Computed values

Calculations on 8H-Nb<sub>3</sub>Ba<sub>4</sub>LiO<sub>12</sub> with r2SCAN+rVV10 yield a magnetic moment of 0.00 μB per formula unit.
Calculations on SrAg2F8 [P4/mcc] with r²SCAN yield a magnetic moment of 0.00 μB/formula unit.
Calculations on Cs2CrCl4F2 [C2/m] with r2SCAN+U+rVV10 (remark: the magnetic order is undecided) yield a net moment of 0.00 μB/formula unit.
With r2SCAN+rVV10, we obtain for TaTe<sub>2</sub> [R3m, rhombohedral] a magnetic moment of 0.34 μB/formula unit.
With r2SCAN+rVV10, we obtain for VLiF<sub>3</sub> [P-31c, trigonal] a total magnetic moment per formula unit of 0.00 μB.
With r2SCAN+U, we obtain for CuNa<sub>4</sub>O<sub>3</sub> [Immm, orthorhombic] a net moment per formula unit of 0.00 μB.
With r²SCAN, we obtain for GeSi2N4 [P63/m] a net magnetic moment of 0.00 μB per formula unit.
Calculations on Cu4AuSc5O10 [C2/m] with HSE yield a magnetic moment of 0.00 μB per formula unit.